DFT results

At the r2SCAN+rVV10 level, GaAlN2 in Pmc21 shows a formation enthalpy of -1.19 eV/atom.